InGa2AlN2P2 (Pm) | PBEsol | unit-cell volume: 130.2 Å³ | number of formula units Z: 1 | volume per atom: 16.28 Å³
CdAu2SiS4 (Pmn21) | r²SCAN | unit cell volume: 362.5 Å³ | number of formula units Z: 2